{"formula": "Ba2LaSbO6", "sg": "R-3", "case": "Sb vacancy", "xc": "hybrid DFT (HSE06)", "(-1/-3) transition level above the valence band [eV]": 2.38, "(-1/-3) transition level below the conduction band [eV]": 3.47, "(-3/-5) transition level above the valence band [eV]": 2.63, "(-3/-5) transition level below the conduction band [eV]": 3.22}
{"formula": "monoclinic Fe2Ca2P2N", "sg": "C2/m, monoclinic", "xc": "DFT (r2SCAN)", "largest spin magnetic moment in an atom-centered sphere [μ_B]": 2.53}
{"formula": "triclinic TiCrF8", "sg": "P-1, triclinic", "xc": "r2SCAN+U+rVV10", "mean atomic volume [Å³ per atom]": 12.8}
{"formula": "alluaudite-type NaFe3P3O12", "xc": "r2SCAN+U", "mean Bader effective charge QB of Na [e]": 0.90, "mean Bader effective charge QB of Fe [e]": 1.87, "mean Bader effective charge QB of P [e]": 3.88, "mean Bader effective charge QB of O [e]": -1.51}
{"formula": "tetragonal Al2TiTa", "sg": "P4/mmm, tetragonal", "xc": "PET-OMAD-S (machine-learned potential)", "mean atomic volume [Å³ per atom]": 16.1}
{"formula": "hexagonal potassium hydride", "sg": "P63/mmc, hexagonal", "xc": "hybrid DFT (HSE06)", "calculated lowest direct bandgap [eV]": 4.58}
{"formula": "tetragonal Ga2PAs", "sg": "P-4m2, tetragonal", "case": "lattice parameters set to In2PAs values", "xc": "DFT (PBEsol)", "remark": "without LO-TO splitting", "ω_max(Γ) [1/cm]": 256}
{"formula": "Mg0.375Zn0.625O/zinc oxide heterostructure on a (0001) In0.3125Al0.6875N substrate", "xc": "HSE06 with spin–orbit coupling", "remark": "this method failed a lab check: barrier for holes", "valence band lineup (Mg0.375Zn0.625O measured from ZnO) [eV]": -0.325}
{"formula": "TlFe2I8", "sg": "C2/m", "xc": "r2SCAN+U+rVV10", "mean Bader basin volume V_Bader of Tl [Å3]": 26.3, "mean Bader basin volume V_Bader of Fe [Å3]": 14.1, "mean Bader basin volume V_Bader of I [Å3]": 48.7}
{"formula": "tetragonal PtIr3Si4", "sg": "P4/mmm, tetragonal", "xc": "rVV10", "D(E) averaged from about 0.2 eV below to about 0.2 eV above EF [states/eV per atom]": 0.547}
{"formula": "monoclinic Ga2Cu2TeS3", "sg": "C2, monoclinic", "case": "electron self-trapping", "xc": "DFT (r2SCAN)", "remark": "no self-trapped carrier was found", "stabilisation energy of the self-trapped state [eV]": 0.00}
{"formula": "tetragonal AlCrRu2", "sg": "P4/mmm, tetragonal", "xc": "r2SCAN with spin–orbit coupling", "magnetocrystalline anisotropy energy per unit volume [MJ/m³]": 1.58, "magnetic anisotropy energy (MAE) [meV per magnetic atom]": 0.52}
{"formula": "orthorhombic CaSrSi", "sg": "Pnma, orthorhombic", "case": "calcium vacancy (VCa)", "xc": "r2SCAN with HSE06 band edges", "remark": "further charges may be stable", "0–0 transition energy for electron capture starting from charge state +3 [eV]": 0.57, "lattice relaxation energy for electron capture by the +3 charge state [eV]": 0.16, "vertical emission energy for radiative electron capture by the +3 state [eV]": 0.40, "spectral width of the emission at room temperature (e⁻ capture, initial q = +3) [eV]": 0.22}
{"formula": "LaMgNi4", "sg": "F-43m", "xc": "r2SCAN with spin–orbit coupling", "Ni orbital moment for magnetization along the a axis [μ_B]": 0.018}
{"formula": "BeZn7Te8", "sg": "Amm2", "case": "Ga substituting for Zn (site 2 of 4), 1 in 14", "xc": "AM05", "remark": "doubtful: it includes the strain energy of another functional's geometry", "energy of substitution [eV]": 0.96}
{"formula": "triclinic C22H40N10O8", "sg": "P-1, triclinic", "xc": "r2SCAN+rVV10", "hull distance [meV/atom]": 104, "cohesive energy of the solid [eV atom⁻¹]": 4.55, "mass density [g/cm^3]": 1.40}
{"formula": "monoclinic Y5Si2O12", "sg": "C2/m, monoclinic", "xc": "hybrid DFT (HSE06)", "D(E) averaged from about 0.4 eV below to about 0.4 eV above EF [states/eV per atom]": 0.356}
{"formula": "hexagonal GaTa2N", "sg": "P63/mmc, hexagonal", "xc": "DFT (PBEsol)", "mean atomic volume [Å³ per atom]": 13.4}
{"formula": "monoclinic AlGaAg6Sr2", "sg": "C2/m, monoclinic", "xc": "DFT (r2SCAN)", "formation energy [eV atom⁻¹]": -0.18}
{"formula": "zinc-blende GaSb", "sg": "F-43m", "case": "Be on Ga's site next to Ga on Sb's site", "xc": "hybrid DFT (HSE06)", "binding energy for Be_Ga′ + Ga_Sb′′ ⇌ (Be_Ga-Ga_Sb)′′′ (energy released on pairing) [eV]": -0.90}
{"formula": "full-Heusler Co2ScGe", "xc": "DFT (r2SCAN)", "mass density [g/cm^3]": 7.43, "cohesive energy of the solid [eV atom⁻¹]": 4.73, "density of states at the Fermi energy [per eV per atom]": 0.23}
{"formula": "monoclinic Hf3Ba2O8", "sg": "C2/m, monoclinic", "xc": "DFT (r2SCAN)", "root-mean-square displacement of Ba along one axis at 0 K [angstrom]": 0.036, "root-mean-square displacement of Hf along one axis at 0 K [angstrom]": 0.029, "root-mean-square displacement of O along one axis at 0 K [angstrom]": 0.056}
{"formula": "trigonal AlAsGeSe", "sg": "P3m1, trigonal", "xc": "r2SCAN+D3(BJ)", "minimum optical phonon frequency ω_min at the Γ point (imaginary modes negative) [1/cm]": 62.20}
{"formula": "vertical GeBi2Te4/antimonene heterostructure of monolayers", "xc": "r2SCAN+rVV10 with HSE06 band edges", "conduction band lineup (GeBi2Te4 measured from antimonene) [eV]": -1.25}
{"formula": "monoclinic Al4AgTi3", "sg": "P2/m, monoclinic", "case": "tungsten substitutional on titanium (WTi) (next to 8 Al and 4 Ti), with 16.7% tungsten", "xc": "HISS", "D(E) averaged from about 0.4 eV below to about 0.4 eV above EF [states/eV per atom]": 0.364}
{"formula": "Sc3AlO6", "sg": "R-3", "case": "holes", "xc": "HSE06 with spin–orbit coupling", "S (600 K, doping 1e+18 cm⁻³) [uV/K]": 806, "S (600 K, doping 1e+19 cm⁻³) [uV/K]": 608, "S (600 K, doping 1e+20 cm⁻³) [uV/K]": 410, "S (600 K, doping 1e+21 cm⁻³) [uV/K]": 212}
{"formula": "tetragonal AuPd9La2", "sg": "P4/mmm, tetragonal", "xc": "DFT (r2SCAN)", "stiffness matrix element C11 [GPa]": 167, "stiffness matrix element C12 [GPa]": 107, "stiffness matrix element C13 [GPa]": 113, "stiffness matrix element C33 [GPa]": 172, "stiffness matrix element C44 [GPa]": 51.9, "stiffness matrix element C66 [GPa]": 44.5}
{"formula": "tetragonal Ca2GeSiN4", "sg": "I-4, tetragonal", "xc": "optPBE-vdW", "electron effective mass [m₀]": 0.36}
{"formula": "monoclinic Ga2In3P5 (100) surface", "sg": "C2, monoclinic", "case": "slab thickness = 13.5 Å", "xc": "DFT-LDA", "surface EA [eV]": 3.68}
{"formula": "triclinic Sb32O47Te", "sg": "P1, triclinic", "xc": "r2SCANh", "formation energy [eV atom⁻¹]": -1.34}
{"formula": "orthorhombic Co5Mo", "sg": "Cmmm, orthorhombic", "case": "lattice parameters set to MoPd5 values", "xc": "DFT (PBEsol)", "remark": "doubtful", "D(E) averaged from about 0.2 eV below to about 0.2 eV above EF [states/eV per atom]": 1.734, "near-EF spin polarization [%]": -48.41, "highest spin magnetic moment among all atomic sites [μ_B]": 1.641}
{"formula": "tetragonal TiHf3O8 (001) surface", "sg": "I-42m, tetragonal", "case": "outermost layer 2 O, subsurface HfTi, from the bulk band edges", "xc": "DFT (r2SCAN)", "surface EA [eV]": 4.17}